First-principles data

formula, symmetry, theory, electron density of states mass [m_e], effective density of conduction states at 300 K [per cm³], distance to the next conduction band [eV], hole mass [m_e], hole density of states mass [m_e], effective density of valence states at 300 K [per cm³]
CdMoPoO6, "P-421m, tetragonal", r2SCAN+rVV10, 4.6, 2.5e+20, 0.00, 2.0, 4.5, 2.4e+20